Hf2ON2 (space group P1) | DFT-r2SCAN | electron effective mass along an axis tilted 14 degrees from [10−1] 0.60 m_0 | conduction-band effective mass 14° off the ac-plane normal 0.69 m_0 | electron effective mass along an axis tilted 9 degrees from [101] 0.83 m_0
Si2(CN2)N2 (space group Aea2), B on C's site | r2SCAN with HSE06 band edges (remark: further charges may be stable) | (0/-1) acceptor level above the valence band 2.29 eV | (0/-1) acceptor level below the conduction band 3.48 eV
tetragonal MgGeP₂ (magnesium germanium phosphide) (space group I-42d) | AFQMC on cohesion (against r2SCAN) | ΔE_coh (AFQMC − DFT) 0.07 eV atom⁻¹
tetragonal LaYAu₄ (space group P4/mmm) | DFT-r2SCAN | C_abs/V of a small sphere in water (400–700 nm) 19 μm²/μm³ | C_abs/V of a small sphere in water (700–1350 nm) 6.9 μm²/μm³
β-Al₀.₅In₀.₂₅Ga₁.₂₅O₃–β-AlGaO₃ heterointerface on a (010) β-Al₀.₅In₀.₂₅Ga₁.₂₅O₃ substrate | a dielectric-dependent hybrid+SOC (remark: this method failed a lab check: barrier for holes) | valence band offset ΔE_v (positive if lower in β-AlGaO₃) 0.090 eV
NiPd3Pt4 (space group C2/m) | DFT-r2SCAN | Ni local moment 1.18 Bohr magnetons
zinc-blende AlSb (110) with an orthorhombic W₂C (101) overlayer | r2SCAN+rVV10 | d_min (film–substrate) 2.03 Å | interfacial dipole shift 0.03 eV
rhombohedral Y₈Ge₃PSe₄ (space group R-3m) | DFT-r2SCAN | modulus of rigidity (G) 51.6 GPa | Young's modulus (Y) 126 GPa | negative ratio of transverse to axial strain 0.22 | theoretical density 5.36 g/cm^3 | modulus of hydrostatic compression 74.8 GPa | universal anisotropic index 0.39